When La4Zn2TaVO12 [P-1, no. 2] is calculated with DFT-r2SCAN (remark: the magnetic order is undecided), the net moment per formula unit is 2.0 μB.
When YFeGe2 [R-3m, no. 166] is calculated with DFT-HSE06 (remark: not the ground state), the magnetic moment is 1.89 μB/formula unit.
When GdCo3B2 [P6/mmm] is calculated with AM05 (remark: other calculations of this phase find no net moment), the net magnetic moment is 6.95 μB/formula unit.
When Zn2MnSiO6 [P21, no. 4] is calculated with r²SCAN+U, the net magnetic moment is 3.0 μB per formula unit.
We ran DFT-r2SCAN on Na2TiWO6 [P21/c, no. 14] and found that its total magnetic moment is 0.00 μB per formula unit.
When Li4Pd [C2/m, no. 12] is calculated with DFT-r2SCAN, the magnetic moment per formula unit is 0.00 μB.
We ran r²SCAN+rVV10 on BaMn2P2 [I4/mmm, no. 139] (remark: in its own antiferromagnetic order) and found that its total magnetic moment per formula unit is 0.00 μB.
We ran DFT-r2SCAN on Tl3CrS4 [I-43m, no. 217] and found that its M_tot per f.u. is 1.00 Bohr magnetons.